1. K2Fe(SO4)2·2H2O (P-1): r2SCAN+U conduction-band density-of-states effective mass 27 m_0, conduction band effective density of states Nc at 300 K 3.5e+21 per cm³, energy offset of the next same-spin conduction band 0.02 eV, density of states effective mass of holes 27 m_0, effective density of states for holes at T = 300 K 3.5e+21 per cm³, E(VB) − E(VB−1) in the spin channel of the valence-band maximum 1.23 eV
2. InCoCsF6 (Imma): r2SCAN+U conduction-band density-of-states effective mass 0.60 m_0, conduction band effective density of states Nc at 300 K 1.2e+19 per cm³, energy offset of the next same-spin conduction band 0.88 eV, hole effective mass mh* 8.5 m_0, density of states effective mass of holes 9.7 m_0, effective density of states for holes at T = 300 K 7.6e+20 per cm³
3. ordered Hf0.5Zr0.5O2 (P-1): r2SCAN meta-GGA conduction-band density-of-states effective mass 2.3 m_0, conduction band effective density of states Nc at 300 K 8.5e+19 per cm³, energy separation between the two lowest conduction bands 0.45 eV, hole effective mass mh* 2.5 m_0, density of states effective mass of holes 3.9 m_0, effective density of states for holes at T = 300 K 1.9e+20 per cm³
4. Th2O(AsO3)(AsO4) (Cm): r2SCAN meta-GGA conduction-band density-of-states effective mass 6.2 m_0, conduction band effective density of states Nc at 300 K 3.8e+20 per cm³, energy separation between the two lowest conduction bands 0.42 eV, hole effective mass mh* 3.6 m_0, density of states effective mass of holes 10 m_0, effective density of states for holes at T = 300 K 8.5e+20 per cm³